Simulation summary

Within r2SCAN+U, Ni2CrSbO6 [#146] is found to have a magnetization M of 0.10 μ_B/atom.
Within PBEsol, MgCoGe [#129] is found to have a magnetization M of 0.00 μ_B/atom.
Within r2SCAN+rVV10, CsRb3NaH5 [P4/nmm] is found to have a magnetization M of 0.00 μ_B/atom.
Within r²SCAN, HfAuBe [#189] is found to have a magnetization M of 0.00 μ_B/atom.
As2S [#24] was studied in r²SCAN, where its magnetization M equals 0.00 μ_B/atom.
Li4CuTeO6 [#12] was studied in r²SCAN, where its magnetization M equals 0.00 μ_B/atom.
Within r²SCAN, ScNiAl2 [#63] is found to have a magnetization M of 0.00 μ_B/atom.
CsLuW2O8 [#164] was studied in HSE06, where its magnetization M equals 0.00 μ_B/atom.
Within r²SCAN, dimagnesium nickel tetrahydride (Mg2NiH4) [#111] is found to have a magnetization M of 0.00 μ_B/atom.
Within r2SCAN+U, Na2CaCrO4 [#31] (remark: the magnetic order is undecided) is found to have a magnetization M of 0.25 μ_B/atom.
K2MnPdF6 [#14] was studied in HSE06, where its magnetization M equals 0.30 μ_B/atom.
Within r²SCAN, Ca3Fe2O5Cl2 [#139] is found to have a magnetization M of 0.00 μ_B/atom.
NaCu2SbS4 [I-42m] was studied in HSE06, where its magnetization M equals 0.00 μ_B/atom.
Within r²SCAN, NaLiTe [#186] is found to have a magnetization M of 0.00 μ_B/atom.
Ta7Ga [P4/mmm] was studied in r²SCAN, where its magnetization M equals 0.00 μ_B/atom.
Within r2SCAN+rVV10, SrCdHf2S6 [#162] is found to have a magnetization M of 0.00 μ_B/atom.